| compound | symmetry | method | DMFT mass enhancement 1/Z | Sommerfeld constant per formula unit calculated within DMFT [mJ/(mol K²)] | DMFT local moment μ$_{loc}$ (instantaneous) [μB] | long-time local moment from DMFT [μB] | calculated paramagnetic-phase band gap from dynamical mean-field theory [eV] |
|---|---|---|---|---|---|---|---|
| Nb$_4$O$_5$ | No. 137 | PBEsol+DMFT at 600 K, paramagnetic | 1.14 | 4.9 | 1.577 | 0.08 | 0.0 |